{"formula": "Zn32S31", "sg": "P-43m", "xc": "DFT (r2SCAN)", "conventional cell volume (63 atoms) [Å³]": 1229}
{"formula": "InAl4Sb5", "sg": "Cm", "xc": "DFT (r2SCAN)", "volume of the unit cell [Å³]": 610.0, "number of atoms in the cell": 20}
{"formula": "YAl", "sg": "Pm-3m", "xc": "PET-OMat-S (machine-learned potential)", "cell volume V (2 atoms) [Å³]": 46.64}
{"formula": "La4GaPS2", "sg": "P2/m", "xc": "hybrid DFT (HSE06)", "conventional cell volume (Z = 1) [Å³]": 219.2}
{"formula": "Sr4AsBiO", "sg": "I4mm", "xc": "MACE-MPA-0+D3(BJ) (machine-learned potential)", "unit cell volume (Z = 2) [Å³]": 406.8}
{"formula": "LaRhGa4Si2", "sg": "P4/mmm", "xc": "PET-OMat-S (machine-learned potential)", "unit-cell volume [Å³]": 150.3, "number of atoms in the cell": 8, "volume per atom [Å³]": 18.79}
{"formula": "Li5Co2Al3", "sg": "P4/mmm", "xc": "DFT-PBE", "volume of the unit cell [Å³]": 152.9, "number of formula units Z": 1}
{"formula": "CdSO3", "sg": "P21/c", "xc": "DFT (r2SCAN)", "cell volume V [Å³]": 277.6, "number of atoms in the cell": 20, "volume per atom [Å³]": 13.88}
{"formula": "rock-salt scandium phosphide", "xc": "DFT (LDA)", "volume of the unit cell (8 atoms) [Å³]": 140.7, "volume per atom [Å³]": 17.58}
{"formula": "Tl2Mn(H2P2O7)2·2H2O", "sg": "P-1", "xc": "r²SCAN+U", "unit-cell volume [Å³]": 380.4, "number of atoms in the cell": 31}
{"formula": "Al5Sb4P", "sg": "P2_1", "xc": "r²SCAN+rVV10", "unit cell volume [Å³]": 1086, "number of formula units Z": 4}
{"formula": "Tl2SrThCl8", "sg": "Pmmm", "xc": "r²SCAN+rVV10", "unit cell volume (Z = 1) [Å³]": 355.2, "volume per atom [Å³]": 29.60}
{"formula": "ScNb2C3", "sg": "Pnma", "xc": "DFT (r2SCAN)", "conventional cell volume (24 atoms) [Å³]": 275.8}
{"formula": "Pd3Ni7", "sg": "C2/m", "xc": "SevenNet-0 (machine-learned potential)", "unit cell volume (20 atoms) [Å³]": 246.0}
{"formula": "MgHg4S5", "sg": "R3m", "xc": "DFT-PBEsol", "volume of the unit cell (hexagonal axes) [Å³]": 743.3, "number of atoms in the cell": 30}
{"formula": "1T-tantalum diselenide", "sg": "P-3m1", "xc": "vdW-DF-cx", "volume of the conventional unit cell [Å³]": 63.75, "number of atoms in the cell": 3, "volume per atom [Å³]": 21.25}
{"formula": "LiPSe2", "sg": "C2/m", "xc": "DFT-PBE", "volume of the conventional unit cell (Z = 4) [Å³]": 350.9}
{"formula": "Ti2Ru", "sg": "Fmmm", "xc": "MACE-MPA-0 (machine-learned potential)", "unit-cell volume (Z = 4) [Å³]": 182.0}
{"formula": "BaPt2BiSb", "sg": "P21/m", "xc": "r²SCAN+rVV10", "volume of the unit cell (10 atoms) [Å³]": 250.7}
{"formula": "Ti2Fe3Sb2", "sg": "R3m", "xc": "DFT (r2SCAN)", "volume of the unit cell (hexagonal axes) [Å³]": 320.0, "number of formula units Z": 3}
{"formula": "Rh6GaSn", "sg": "Cmmm", "xc": "MACE-MPA-0 (machine-learned potential)", "cell volume V (Z = 2) [Å³]": 235.9, "volume per atom [Å³]": 14.74}
{"formula": "P2Te3", "sg": "C2/m", "xc": "r²SCAN+D3(BJ)", "cell volume (Z = 2) [Å³]": 258.4, "volume per atom [Å³]": 25.84}
{"formula": "EuAg4In8", "sg": "I4/mmm", "xc": "DFT (r2SCAN)", "conventional cell volume [Å³]": 590.7, "number of atoms in the cell": 26}
{"formula": "Zn6SnO8", "sg": "Fm-3m", "xc": "DFT (r2SCAN)", "cell volume V [Å³]": 638.6, "number of formula units Z": 4, "volume per atom [Å³]": 10.64}
{"formula": "TaNbSb2", "sg": "Cm", "xc": "PET-OMAD-S (machine-learned potential)", "unit-cell volume [Å³]": 331.7, "number of formula units Z": 4}
{"formula": "Sc2AlN3", "sg": "Cmc21", "xc": "SevenNet-l3i5 (machine-learned potential)", "unit cell volume [Å³]": 300.1, "number of formula units Z": 4}
{"formula": "TiPd3Au2", "sg": "Cmmm", "xc": "EAM (force field)", "volume of the unit cell (12 atoms) [Å³]": 193.9, "volume per atom [Å³]": 16.16}
{"formula": "rubidium metavanadate", "sg": "P4mm", "xc": "r²SCAN+rVV10", "unit-cell volume (5 atoms) [Å³]": 71.45, "volume per atom [Å³]": 14.29}
{"formula": "Mg2CdZnSe4", "sg": "P-4m2", "xc": "r²SCAN+D4", "unit cell volume [Å³]": 205.6, "number of formula units Z": 1}
{"formula": "lead sulfide", "sg": "P4_2/mmc", "xc": "DFT-PBEsol", "unit cell volume [Å³]": 122.8, "number of atoms in the cell": 4}
{"formula": "SnSi3O8", "sg": "R3m", "xc": "PET-OMat-S (machine-learned potential)", "conventional cell volume (hexagonal axes, 36 atoms) [Å³]": 711.9}
{"formula": "Mg2Cd", "sg": "C2/c", "xc": "DFT-PBEsol", "unit cell volume [Å³]": 253.2, "number of formula units Z": 4, "volume per atom [Å³]": 21.10}